Simulation summary

Within r²SCAN+rVV10, BiTlO$_{2}$ [C2/c] is found to have a K$_{0}$ of 27 GPa. Within DFT (r2SCAN), VTiSe$_{2}$ [P-3m1] is found to have a computed VBM–CBM gap of 0.00 eV. As measured, unstrained Ag (Fm-3m) has a resistivity of 1.62 μΩ cm (bulk), a resistivity of 1.59 μΩ cm (bulk) and an electron–phonon coupling constant of 0.11 (tunnelling). Within DFT (PBEsol), 4H-silver (-4.5% biaxial strain in (0001), no Poisson relaxation) is found to have a basal-plane ρ$_{e}$-ph at 300 K of 1.331 μΩ-cm, a phonon resistivity ρ$_{ph}$ parallel to c at T = 300 K of 1.452 μΩ-cm, an electron-phonon interaction constant lambda of 0.104 and an electronic mean free path at T = 300 K of 61.33 nm. Within r²SCAN+rVV10, Rb$_{6}$Po$_{2}$S [P-3m1] is found to have a density of 3.68 g/cc, an energy relative to the most stable decomposition products of 28 meV/atom and a crystal binding energy relative to isolated atoms of 2.53 eV/atom.